First-principles data

r2SCAN+rVV10 gives monoclinic CrP₂S₇ in C2 a 44 component of the elastic stiffness tensor in Voigt notation of 6.2 GPa, a 55 component of the elastic stiffness tensor in Voigt notation of 2.3 GPa, a 66 component of the elastic stiffness tensor in Voigt notation of 13.8 GPa, a 15 component of the elastic stiffness tensor in Voigt notation of 1.2 GPa, a 25 component of the elastic stiffness tensor in Voigt notation of 0.3 GPa and a 35 component of the elastic stiffness tensor in Voigt notation of -0.3 GPa. r2SCAN+rVV10 predicts that trigonal Bi₂SbTe₃ in P3̄m1 has a 11 component of the elastic stiffness tensor in Voigt notation of 75.2 GPa, a 12 component of the elastic stiffness tensor in Voigt notation of 20.4 GPa, a 13 component of the elastic stiffness tensor in Voigt notation of 22.4 GPa, a 33 component of the elastic stiffness tensor in Voigt notation of 35.6 GPa, a 44 component of the elastic stiffness tensor in Voigt notation of 24.2 GPa and a 14 component of the elastic stiffness tensor in Voigt notation of -13.3 GPa. r2SCAN+rVV10 gives triclinic Cd(CH₄N₂S)₂(SCN)₂·2H₂O in P1̄ a 11 component of the elastic stiffness tensor in Voigt notation of 45.7 GPa, a 12 component of the elastic stiffness tensor in Voigt notation of 8.1 GPa, a 13 component of the elastic stiffness tensor in Voigt notation of 12.0 GPa, a 22 component of the elastic stiffness tensor in Voigt notation of 25.0 GPa, a 23 component of the elastic stiffness tensor in Voigt notation of 12.4 GPa and a 33 component of the elastic stiffness tensor in Voigt notation of 34.5 GPa. r2SCAN+U+rVV10 predicts that monoclinic As₂MoO₇ in P2₁/c has a 44 component of the elastic stiffness tensor in Voigt notation of 22.7 GPa, a 55 component of the elastic stiffness tensor in Voigt notation of 24.2 GPa, a 66 component of the elastic stiffness tensor in Voigt notation of 16.1 GPa, a 15 component of the elastic stiffness tensor in Voigt notation of -1.0 GPa, a 25 component of the elastic stiffness tensor in Voigt notation of -0.3 GPa and a 35 component of the elastic stiffness tensor in Voigt notation of 18.3 GPa. r²SCAN gives monoclinic C₃Cr₆N in C2/m a 44 component of the elastic stiffness tensor in Voigt notation of 156 GPa, a 55 component of the elastic stiffness tensor in Voigt notation of 104 GPa, a 66 component of the elastic stiffness tensor in Voigt notation of 188 GPa, a 15 component of the elastic stiffness tensor in Voigt notation of 11.0 GPa, a 25 component of the elastic stiffness tensor in Voigt notation of -30.3 GPa and a 35 component of the elastic stiffness tensor in Voigt notation of 57.2 GPa. r²SCAN gives cubic Co₇Ge₆Zr₄ in Im3̄m a 11 component of the elastic stiffness tensor in Voigt notation of 286 GPa, a 12 component of the elastic stiffness tensor in Voigt notation of 103 GPa and a 44 component of the elastic stiffness tensor in Voigt notation of 117 GPa. r2SCAN+rVV10 gives SrLaAgS3 in Pnma a 44 component of the elastic stiffness tensor in Voigt notation of 31.3 GPa, a 55 component of the elastic stiffness tensor in Voigt notation of 25.7 GPa and a 66 component of the elastic stiffness tensor in Voigt notation of 27.5 GPa. r2SCAN+rVV10 gives monoclinic S₃V in P2₁/m a 11 component of the elastic stiffness tensor in Voigt notation of 139 GPa, a 12 component of the elastic stiffness tensor in Voigt notation of 17.9 GPa, a 13 component of the elastic stiffness tensor in Voigt notation of 6.5 GPa, a 22 component of the elastic stiffness tensor in Voigt notation of 148 GPa, a 23 component of the elastic stiffness tensor in Voigt notation of 22.2 GPa and a 33 component of the elastic stiffness tensor in Voigt notation of 54.2 GPa. r²SCAN gives ScPdSi in P-62m a 11 component of the elastic stiffness tensor in Voigt notation of 230 GPa, a 12 component of the elastic stiffness tensor in Voigt notation of 76.6 GPa, a 13 component of the elastic stiffness tensor in Voigt notation of 112 GPa, a 33 component of the elastic stiffness tensor in Voigt notation of 204 GPa and a 44 component of the elastic stiffness tensor in Voigt notation of 86.0 GPa. r2SCAN+rVV10 gives triclinic C₆H₁₂N₄OS in P1̄ a 24 component of the elastic stiffness tensor in Voigt notation of 0.6 GPa, a 25 component of the elastic stiffness tensor in Voigt notation of 0.0 GPa, a 26 component of the elastic stiffness tensor in Voigt notation of -2.3 GPa, a 34 component of the elastic stiffness tensor in Voigt notation of -2.2 GPa, a 35 component of the elastic stiffness tensor in Voigt notation of -11.5 GPa and a 36 component of the elastic stiffness tensor in Voigt notation of -3.1 GPa. r²SCAN predicts that orthorhombic C₂SiTa₄ in Cmcm has a 44 component of the elastic stiffness tensor in Voigt notation of 100 GPa, a 55 component of the elastic stiffness tensor in Voigt notation of 174 GPa and a 66 component of the elastic stiffness tensor in Voigt notation of 195 GPa. r2SCAN+rVV10 gives BiTe2Br4 in P-1 a 45 component of the elastic stiffness tensor in Voigt notation of -0.4 GPa, a 46 component of the elastic stiffness tensor in Voigt notation of -0.3 GPa and a 56 component of the elastic stiffness tensor in Voigt notation of 1.8 GPa. r²SCAN predicts that FeIr3 in Pmmm has a 11 component of the elastic stiffness tensor in Voigt notation of 532 GPa, a 12 component of the elastic stiffness tensor in Voigt notation of 231 GPa, a 13 component of the elastic stiffness tensor in Voigt notation of 136 GPa, a 22 component of the elastic stiffness tensor in Voigt notation of 459 GPa, a 23 component of the elastic stiffness tensor in Voigt notation of 230 GPa and a 33 component of the elastic stiffness tensor in Voigt notation of 570 GPa. r2SCAN+rVV10 gives tetragonal BaOSb₂Sr₃ in I4mm a 11 component of the elastic stiffness tensor in Voigt notation of 88.1 GPa, a 12 component of the elastic stiffness tensor in Voigt notation of 25.1 GPa, a 13 component of the elastic stiffness tensor in Voigt notation of 23.1 GPa, a 33 component of the elastic stiffness tensor in Voigt notation of 64.2 GPa, a 44 component of the elastic stiffness tensor in Voigt notation of 23.2 GPa and a 66 component of the elastic stiffness tensor in Voigt notation of 38.7 GPa. r2SCAN+rVV10 gives orthorhombic Br₃CuK₂ in Pnma a 11 component of the elastic stiffness tensor in Voigt notation of 36.4 GPa, a 12 component of the elastic stiffness tensor in Voigt notation of 9.9 GPa, a 13 component of the elastic stiffness tensor in Voigt notation of 13.6 GPa, a 22 component of the elastic stiffness tensor in Voigt notation of 37.0 GPa, a 23 component of the elastic stiffness tensor in Voigt notation of 18.4 GPa and a 33 component of the elastic stiffness tensor in Voigt notation of 35.4 GPa. r2SCAN+rVV10 gives triclinic Sn(SCN)₂ (tin(II) thiocyanate) in P1̄ a 44 component of the elastic stiffness tensor in Voigt notation of 8.1 GPa, a 55 component of the elastic stiffness tensor in Voigt notation of 12.4 GPa, a 66 component of the elastic stiffness tensor in Voigt notation of 7.9 GPa, a 14 component of the elastic stiffness tensor in Voigt notation of 1.6 GPa, a 15 component of the elastic stiffness tensor in Voigt notation of -0.5 GPa and a 16 component of the elastic stiffness tensor in Voigt notation of 0.5 GPa. r²SCAN predicts that MgNiGa2 in Cmcm has a 44 component of the elastic stiffness tensor in Voigt notation of 44.7 GPa, a 55 component of the elastic stiffness tensor in Voigt notation of 62.2 GPa and a 66 component of the elastic stiffness tensor in Voigt notation of 45.7 GPa. r²SCAN gives monoclinic Ga2S3 in Cc a 44 component of the elastic stiffness tensor in Voigt notation of 25.9 GPa, a 55 component of the elastic stiffness tensor in Voigt notation of 24.8 GPa, a 66 component of the elastic stiffness tensor in Voigt notation of 28.6 GPa, a 15 component of the elastic stiffness tensor in Voigt notation of 8.8 GPa, a 25 component of the elastic stiffness tensor in Voigt notation of -10.3 GPa and a 35 component of the elastic stiffness tensor in Voigt notation of -4.1 GPa. r²SCAN gives orthorhombic Ti₂Zr in Cmcm (remark: elastically unstable) a 11 component of the elastic stiffness tensor in Voigt notation of 169 GPa, a 12 component of the elastic stiffness tensor in Voigt notation of 80.0 GPa, a 13 component of the elastic stiffness tensor in Voigt notation of 69.1 GPa, a 22 component of the elastic stiffness tensor in Voigt notation of 164 GPa, a 23 component of the elastic stiffness tensor in Voigt notation of 79.4 GPa and a 33 component of the elastic stiffness tensor in Voigt notation of 173 GPa. r²SCAN gives hexagonal Ga₃RhTi₂ in P6₃/mmc a 11 component of the elastic stiffness tensor in Voigt notation of 238 GPa, a 12 component of the elastic stiffness tensor in Voigt notation of 149 GPa, a 13 component of the elastic stiffness tensor in Voigt notation of 62.4 GPa, a 33 component of the elastic stiffness tensor in Voigt notation of 214 GPa and a 44 component of the elastic stiffness tensor in Voigt notation of 68.2 GPa. r²SCAN gives orthorhombic P₁₄PbZn in Pnma a 44 component of the elastic stiffness tensor in Voigt notation of 25.3 GPa, a 55 component of the elastic stiffness tensor in Voigt notation of 17.4 GPa and a 66 component of the elastic stiffness tensor in Voigt notation of 9.7 GPa. r²SCAN gives tetragonal Cu₆LaSi₂ in P4/mmm a 11 component of the elastic stiffness tensor in Voigt notation of 221 GPa, a 12 component of the elastic stiffness tensor in Voigt notation of 48.9 GPa, a 13 component of the elastic stiffness tensor in Voigt notation of 98.1 GPa, a 33 component of the elastic stiffness tensor in Voigt notation of 189 GPa, a 44 component of the elastic stiffness tensor in Voigt notation of 78.2 GPa and a 66 component of the elastic stiffness tensor in Voigt notation of 35.6 GPa. r²SCAN predicts that monoclinic Ga₂O₅Ti in P2₁ has a 46 component of the elastic stiffness tensor in Voigt notation of -12.0 GPa. r2SCAN+rVV10 gives monoclinic BaGaGeNSr in P2₁/m a 44 component of the elastic stiffness tensor in Voigt notation of 31.9 GPa, a 55 component of the elastic stiffness tensor in Voigt notation of 31.4 GPa, a 66 component of the elastic stiffness tensor in Voigt notation of 28.8 GPa, a 15 component of the elastic stiffness tensor in Voigt notation of 2.5 GPa, a 25 component of the elastic stiffness tensor in Voigt notation of -1.1 GPa and a 35 component of the elastic stiffness tensor in Voigt notation of 12.1 GPa.